Simulation summary

[r2SCAN meta-GGA] half-Heusler HoAuSn: piezoelectric stress coefficient e33 maximized over crystal orientation = 0.45 C m⁻², max. longitudinal piezo coefficient d = 4.2 pC/N, maximum shear piezoelectric response d_shear = 7.3 pC/N, magnitude of the hydrostatic piezoelectric strain constant = 0.0 pC/N, piezoelectric voltage constant g33 maximized over crystal orientation = 22.9 mV m/N, largest squared thickness coupling factor = 0.7 %
[r2SCAN meta-GGA] CaAl2Sb2O7 (R32): piezoelectric stress coefficient e33 maximized over crystal orientation = 0.08 C m⁻², max. longitudinal piezo coefficient d = 1.0 pC/N, maximum shear piezoelectric response d_shear = 5.1 pC/N, magnitude of the hydrostatic piezoelectric strain constant = 0.0 pC/N, piezoelectric voltage constant g33 maximized over crystal orientation = 12.2 mV m/N, largest squared thickness coupling factor = 0.1 %